{"compound": "(110) anatase HfO2 surface", "system": "7.1 Å thick layer", "method": "r2SCAN+rVV10", "surface electron affinity χ [eV]": 2.40, "observed": "HfO2 (phase not stated): surface electron affinity = 2.5 eV"}
{"compound": "(11-20) hexagonal ZnS surface", "system": "3.8 Å thick layer", "method": "DFT-PBEsol", "surface electron affinity χ [eV]": 3.17, "observed": "ZnS (cubic, F-43m): surface electron affinity = 3.9 eV (298 K)"}